Computed values

Calculations on B1 zirconium carbide with isotropic Eliashberg theory in r2SCAN yield a superconducting temperature by isotropic Eliashberg theory of 0.0 K.